| compound | symmetry | system | theory | electronic density of states near the Fermi level (within about 0.4 eV) [states/eV per atom] |
|---|---|---|---|---|
| W2Nb | P-3m1 | neutral tungsten-on-niobium antisite defect, 36 atoms per supercell | r²SCAN+SOC | 0.445 |